{"compound": "cubic Ba2Br3Cl", "space_group": "Pn-3m, #224", "method": "r2SCAN+rVV10", "m_e* (DOS) [m_e]": 1.8, "300 K effective density of conduction-band states N_C [cm^-3]": 6.1e+19, "energy offset of the second conduction band from the first [eV]": 0.00, "hole effective mass [m_e]": 1.1, "m_dh* [m_e]": 4.5, "hole effective density of states (Nv) at 300 K [cm^-3]": 2.4e+20}
{"compound": "monoclinic Ag2GeO2F2", "space_group": "C2/m, #12", "method": "r²SCAN", "m_e* (DOS) [m_e]": 0.35, "300 K effective density of conduction-band states N_C [cm^-3]": 5.1e+18, "energy offset of the second conduction band from the first [eV]": 4.20, "hole effective mass [m_e]": 4.3, "m_dh* [m_e]": 13, "hole effective density of states (Nv) at 300 K [cm^-3]": 1.2e+21}
{"compound": "K3UNb2O9", "space_group": "P-3m1", "method": "r2SCAN+U", "m_e* (DOS) [m_e]": 2.1, "300 K effective density of conduction-band states N_C [cm^-3]": 7.9e+19, "gap to the next-higher conduction band in the same spin channel [eV]": 0.00, "E_CBM(opposite spin) − E_CBM [eV]": 0.04, "m_dh* [m_e]": 27, "hole effective density of states (Nv) at 300 K [cm^-3]": 3.5e+21}
{"compound": "orthorhombic Au2Rb2SeS", "space_group": "Amm2, #38", "method": "r2SCAN+rVV10", "m_e* (DOS) [m_e]": 0.71, "300 K effective density of conduction-band states N_C [cm^-3]": 1.5e+19, "energy offset of the second conduction band from the first [eV]": 0.12, "hole effective mass [m_e]": 1.0, "m_dh* [m_e]": 1.1, "hole effective density of states (Nv) at 300 K [cm^-3]": 3.1e+19}
{"compound": "Na6O(PO4)I", "space_group": "F-43m", "method": "r²SCAN", "m_e* (DOS) [m_e]": 0.42, "300 K effective density of conduction-band states N_C [cm^-3]": 6.8e+18, "energy offset of the second conduction band from the first [eV]": 2.51, "m_dh* [m_e]": 45, "hole effective density of states (Nv) at 300 K [cm^-3]": 7.5e+21, "splitting of the top two valence bands [eV]": 0.00}
{"compound": "trigonal MnBiNaCl6", "space_group": "P-31c, #163", "method": "r2SCAN+U+rVV10", "m_e* (DOS) [m_e]": 2.0, "300 K effective density of conduction-band states N_C [cm^-3]": 7.3e+19, "gap to the next-higher conduction band in the same spin channel [eV]": 0.03, "hole effective mass [m_e]": 25, "m_dh* [m_e]": 19, "hole effective density of states (Nv) at 300 K [cm^-3]": 2.1e+21}
{"compound": "monoclinic Ba2As3", "space_group": "P21/c, #14", "method": "r2SCAN+rVV10", "m_e* (DOS) [m_e]": 1.3, "300 K effective density of conduction-band states N_C [cm^-3]": 3.7e+19, "energy offset of the second conduction band from the first [eV]": 0.10, "hole effective mass [m_e]": 1.5, "m_dh* [m_e]": 2.0, "hole effective density of states (Nv) at 300 K [cm^-3]": 7.4e+19}
{"compound": "monoclinic DyNa2IO6", "space_group": "P21/c, #14", "method": "r²SCAN", "m_e* (DOS) [m_e]": 0.91, "300 K effective density of conduction-band states N_C [cm^-3]": 2.2e+19, "energy offset of the second conduction band from the first [eV]": 0.00}
{"compound": "monoclinic NiCdKCl6", "space_group": "C2, #5", "method": "r2SCAN+U+rVV10", "m_e* (DOS) [m_e]": 13, "300 K effective density of conduction-band states N_C [cm^-3]": 1.2e+21, "gap to the next-higher conduction band in the same spin channel [eV]": 1.79, "hole effective mass [m_e]": 18, "m_dh* [m_e]": 16, "hole effective density of states (Nv) at 300 K [cm^-3]": 1.7e+21}
{"compound": "monoclinic K5H3Br2", "space_group": "C2/m, #12", "method": "r2SCAN+rVV10", "m_e* (DOS) [m_e]": 0.72, "300 K effective density of conduction-band states N_C [cm^-3]": 1.5e+19, "energy offset of the second conduction band from the first [eV]": 0.93, "hole effective mass [m_e]": 7.1, "m_dh* [m_e]": 10, "hole effective density of states (Nv) at 300 K [cm^-3]": 8.5e+20}
{"compound": "C26H37ClO6SSi", "space_group": "P1", "method": "r2SCAN+rVV10", "m_e* (DOS) [m_e]": 12, "300 K effective density of conduction-band states N_C [cm^-3]": 1.1e+21, "energy offset of the second conduction band from the first [eV]": 0.60, "hole effective mass [m_e]": 20, "m_dh* [m_e]": 12, "hole effective density of states (Nv) at 300 K [cm^-3]": 1e+21}
{"compound": "monoclinic CdHg4As2I4", "space_group": "P21, #4", "method": "r2SCAN+rVV10", "m_e* (DOS) [m_e]": 0.13, "300 K effective density of conduction-band states N_C [cm^-3]": 1.2e+18, "energy offset of the second conduction band from the first [eV]": 1.42, "hole effective mass [m_e]": 2.5, "m_dh* [m_e]": 2.6, "hole effective density of states (Nv) at 300 K [cm^-3]": 1.1e+20}
{"compound": "triclinic C13H19BO3", "space_group": "P-1, #2", "method": "r2SCAN+rVV10", "m_e* (DOS) [m_e]": 9.8, "300 K effective density of conduction-band states N_C [cm^-3]": 7.7e+20, "energy offset of the second conduction band from the first [eV]": 0.06, "hole effective mass [m_e]": 6.1, "m_dh* [m_e]": 9.1, "hole effective density of states (Nv) at 300 K [cm^-3]": 6.9e+20}
{"compound": "norsethite BaMgC2O6", "space_group": "R-3c, #167", "method": "r²SCAN", "m_e* (DOS) [m_e]": 1.0, "300 K effective density of conduction-band states N_C [cm^-3]": 2.7e+19, "energy offset of the second conduction band from the first [eV]": 0.07, "hole effective mass [m_e]": 2.7, "m_dh* [m_e]": 2.9, "hole effective density of states (Nv) at 300 K [cm^-3]": 1.2e+20}
{"compound": "tetragonal GaMnMgO4", "space_group": "P4122, #91", "method": "r2SCAN+U", "m_e* (DOS) [m_e]": 3.8, "300 K effective density of conduction-band states N_C [cm^-3]": 1.8e+20, "gap to the next-higher conduction band in the same spin channel [eV]": 0.00, "hole effective mass [m_e]": 11, "m_dh* [m_e]": 15, "hole effective density of states (Nv) at 300 K [cm^-3]": 1.4e+21}
{"compound": "Y3MnGaS7", "space_group": "P63", "method": "r²SCAN", "m_e* (DOS) [m_e]": 2.9, "300 K effective density of conduction-band states N_C [cm^-3]": 1.2e+20, "gap to the next-higher conduction band in the same spin channel [eV]": 0.01, "hole effective mass [m_e]": 2.6, "m_dh* [m_e]": 4.0, "hole effective density of states (Nv) at 300 K [cm^-3]": 2e+20}
{"compound": "monoclinic InZn2SbO6", "space_group": "C2/c, #15", "method": "r²SCAN", "m_e* (DOS) [m_e]": 0.26, "300 K effective density of conduction-band states N_C [cm^-3]": 3.4e+18, "energy offset of the second conduction band from the first [eV]": 2.93, "hole effective mass [m_e]": 2.7, "m_dh* [m_e]": 3.4, "hole effective density of states (Nv) at 300 K [cm^-3]": 1.5e+20}
{"compound": "orthorhombic MnGdCsTe3", "space_group": "Cmcm, #63", "method": "r2SCAN+rVV10", "m_e* (DOS) [m_e]": 4.8, "300 K effective density of conduction-band states N_C [cm^-3]": 2.6e+20, "gap to the next-higher conduction band in the same spin channel [eV]": 0.01, "hole effective mass [m_e]": 1.1, "m_dh* [m_e]": 1.5, "hole effective density of states (Nv) at 300 K [cm^-3]": 4.5e+19}
{"compound": "rhombohedral LuO3H3", "space_group": "R-3, #148", "method": "r²SCAN", "m_e* (DOS) [m_e]": 0.47, "300 K effective density of conduction-band states N_C [cm^-3]": 8e+18, "energy offset of the second conduction band from the first [eV]": 1.85, "hole effective mass [m_e]": 2.9, "m_dh* [m_e]": 7.5, "hole effective density of states (Nv) at 300 K [cm^-3]": 5.1e+20}
{"compound": "orthorhombic SnAgLiCl4", "space_group": "Imma, #74", "method": "r2SCAN+rVV10", "m_e* (DOS) [m_e]": 1.4, "300 K effective density of conduction-band states N_C [cm^-3]": 4.1e+19, "energy offset of the second conduction band from the first [eV]": 0.04, "hole effective mass [m_e]": 2.4, "m_dh* [m_e]": 3.5, "hole effective density of states (Nv) at 300 K [cm^-3]": 1.7e+20}
{"compound": "monoclinic MoNa2F5", "space_group": "C2/c, #15", "method": "r2SCAN+U", "m_e* (DOS) [m_e]": 2.8, "300 K effective density of conduction-band states N_C [cm^-3]": 1.2e+20, "gap to the next-higher conduction band in the same spin channel [eV]": 0.52, "E_CBM(opposite spin) − E_CBM [eV]": 0.41, "hole effective mass [m_e]": 18, "m_dh* [m_e]": 11}
{"compound": "monoclinic TiCaNaCl6", "space_group": "C2/c, #15", "method": "r2SCAN+U+rVV10", "m_e* (DOS) [m_e]": 7.3, "300 K effective density of conduction-band states N_C [cm^-3]": 4.9e+20, "gap to the next-higher conduction band in the same spin channel [eV]": 0.00, "E_CBM(opposite spin) − E_CBM [eV]": 0.63, "hole effective mass [m_e]": 10, "m_dh* [m_e]": 5.6}
{"compound": "orthorhombic Ga6Ba5O14", "space_group": "Cmc21, #36", "method": "r²SCAN", "m_e* (DOS) [m_e]": 0.39, "300 K effective density of conduction-band states N_C [cm^-3]": 6.1e+18, "energy offset of the second conduction band from the first [eV]": 0.92, "hole effective mass [m_e]": 11, "m_dh* [m_e]": 8.0, "hole effective density of states (Nv) at 300 K [cm^-3]": 5.7e+20}
{"compound": "tetragonal NiSr2TeO6", "space_group": "I4/m, #87", "method": "r2SCAN+U", "m_e* (DOS) [m_e]": 0.40, "300 K effective density of conduction-band states N_C [cm^-3]": 6.2e+18, "gap to the next-higher conduction band in the same spin channel [eV]": 0.65, "hole effective mass [m_e]": 1.9, "m_dh* [m_e]": 4.5, "hole effective density of states (Nv) at 300 K [cm^-3]": 2.4e+20}
{"compound": "tetragonal Cu2BiGdO2Se2", "space_group": "P4mm, #99", "method": "r²SCAN", "m_e* (DOS) [m_e]": 0.25, "300 K effective density of conduction-band states N_C [cm^-3]": 3.1e+18, "gap to the next-higher conduction band in the same spin channel [eV]": 1.27, "hole effective mass [m_e]": 1.8, "m_dh* [m_e]": 10, "hole effective density of states (Nv) at 300 K [cm^-3]": 7.9e+20}
{"compound": "PdCrBr6", "space_group": "C2/m", "method": "r2SCAN+U+rVV10", "m_e* (DOS) [m_e]": 8.1, "300 K effective density of conduction-band states N_C [cm^-3]": 5.7e+20, "gap to the next-higher conduction band in the same spin channel [eV]": 0.71, "hole effective mass [m_e]": 1.5, "m_dh* [m_e]": 3.8, "hole effective density of states (Nv) at 300 K [cm^-3]": 1.8e+20}
{"compound": "monoclinic Mg2Ca7N6", "space_group": "C2/m, #12", "method": "r²SCAN", "m_e* (DOS) [m_e]": 0.32, "300 K effective density of conduction-band states N_C [cm^-3]": 4.5e+18, "energy offset of the second conduction band from the first [eV]": 1.40, "hole effective mass [m_e]": 3.0, "m_dh* [m_e]": 4.1, "hole effective density of states (Nv) at 300 K [cm^-3]": 2.1e+20}
{"compound": "rhombohedral PaLa3K3S8", "space_group": "R-3m, #166", "method": "r2SCAN+rVV10", "m_e* (DOS) [m_e]": 0.71, "300 K effective density of conduction-band states N_C [cm^-3]": 1.5e+19, "gap to the next-higher conduction band in the same spin channel [eV]": 0.22, "E_CBM(opposite spin) − E_CBM [eV]": 0.08, "m_dh* [m_e]": 9.4, "hole effective density of states (Nv) at 300 K [cm^-3]": 7.2e+20}
{"compound": "triclinic C23H32N4", "space_group": "P1, #1", "method": "r2SCAN+rVV10", "m_e* (DOS) [m_e]": 9.2, "300 K effective density of conduction-band states N_C [cm^-3]": 7e+20, "energy offset of the second conduction band from the first [eV]": 0.34, "hole effective mass [m_e]": 12, "m_dh* [m_e]": 9.7, "hole effective density of states (Nv) at 300 K [cm^-3]": 7.5e+20}
{"compound": "monoclinic CuCsS3", "space_group": "C2/c, #15", "method": "r2SCAN+rVV10", "m_e* (DOS) [m_e]": 2.3, "300 K effective density of conduction-band states N_C [cm^-3]": 9e+19, "energy offset of the second conduction band from the first [eV]": 0.16, "hole effective mass [m_e]": 1.2, "m_dh* [m_e]": 2.3, "hole effective density of states (Nv) at 300 K [cm^-3]": 8.9e+19}
{"compound": "rhombohedral Ni2PbGeO6", "space_group": "R3, #146", "method": "r2SCAN+U", "m_e* (DOS) [m_e]": 0.28, "300 K effective density of conduction-band states N_C [cm^-3]": 3.7e+18, "gap to the next-higher conduction band in the same spin channel [eV]": 3.35, "E_CBM(opposite spin) − E_CBM [eV]": 0.00, "hole effective mass [m_e]": 7.6, "m_dh* [m_e]": 14}
{"compound": "monoclinic AcYNa2Se4", "space_group": "P2/m, #10", "method": "r2SCAN+rVV10", "m_e* (DOS) [m_e]": 0.69, "300 K effective density of conduction-band states N_C [cm^-3]": 1.4e+19, "energy offset of the second conduction band from the first [eV]": 0.13, "hole effective mass [m_e]": 1.4, "m_dh* [m_e]": 3.7, "hole effective density of states (Nv) at 300 K [cm^-3]": 1.8e+20}